Compound	Symmetry	Functional	Remark	Result
ZrAlC2	P4/mmm	PET-OMat-S (machine-learned potential)	-	conventional cell volume 46.94 Å³; number of formula units Z 1; volume per atom 11.74 Å³
Co8InGaAl6	Fmmm	PBEsol	-	conventional cell volume (64 atoms) 750.6 Å³
Pt2Cu5Ge	Pbam	r2SCAN	-	conventional cell volume (16 atoms) 206.2 Å³
GaGeN2	P63/mmc	PBEsol	-	conventional cell volume 94.38 Å³; number of formula units Z 2; volume per atom 11.80 Å³
LiScTiO4	Cmcm	r2SCAN	-	conventional cell volume (28 atoms) 322.0 Å³
CoPd2Ni	Pmm2	PBE	-	conventional cell volume (4 atoms) 53.19 Å³; volume per atom 13.30 Å³
AuAgPd2In	R3m	MACE-MPA-0 (machine-learned potential)	-	conventional cell volume (hexagonal axes) 267.4 Å³; number of atoms in the cell 15
NbGe2	I4/mmm	r2SCAN+D3(BJ)-ATM+SOC	-	conventional cell volume (Z = 2) 96.47 Å³
Hf2MoPt	P4/mmm	TM	-	conventional cell volume (Z = 1) 70.90 Å³; volume per atom 17.73 Å³
In2GaAlTe4	I-42m	PBEsol	-	conventional cell volume 459.0 Å³; number of atoms in the cell 16
TaMo3S8	P-6m2	GFN1-xTB (tight binding)	doubtful: it relaxed to a cell whose proportions differ from the given one's by over 8%	conventional cell volume (Z = 1) 211.8 Å³; volume per atom 17.65 Å³
GeAsO3	Fm-3m	AM05	-	conventional cell volume (Z = 8) 461.7 Å³
Fe3Pd	P4/nmm	r2SCAN	-	conventional cell volume 101.6 Å³; number of atoms in the cell 8
CdMoO3(SeO3)	P21	r2SCAN+rVV10	-	conventional cell volume 243.0 Å³; number of formula units Z 2
rocksalt YSe	Fm-3m	PET-OMat-S (machine-learned potential)	-	conventional cell volume (Z = 4) 192.0 Å³; volume per atom 24.00 Å³
TaAl2	Pmmn	r2SCAN	-	conventional cell volume (6 atoms) 100.7 Å³; volume per atom 16.78 Å³
FeIrCu2	P4mm	PBEsol	not the ground state	conventional cell volume (4 atoms) 47.45 Å³
cubic perovskite CsMgF3	-	r2SCAN	-	conventional cell volume (5 atoms) 73.75 Å³
Ga2Al3B3N8	Pm	rev-vdW-DF2	-	conventional cell volume 144.4 Å³; number of atoms in the cell 16
Ca2IrCdC	P4/mmm	PBEsol	-	conventional cell volume 99.61 Å³; number of formula units Z 1
Mg3Zn2S2Te3	Imm2	AM05	-	conventional cell volume 541.1 Å³; number of formula units Z 2
ScAl3N4	P-43m	PBEsol	-	conventional cell volume (8 atoms) 91.01 Å³
TaRhIrAl	Pmmm	vdW-DF-cx	-	conventional cell volume 59.68 Å³; number of atoms in the cell 4
KRe2P2	I4/mmm	r2SCAN	-	conventional cell volume (10 atoms) 206.0 Å³